Simulation summary

crystal & space group & case & functional & work function Φ [eV] \\
\hline
LaRu3Si2 & P6/mmm & (10-10) surface, ending in half a plane of LaRu over Si & r2SCAN meta-GGA & 2.79 \\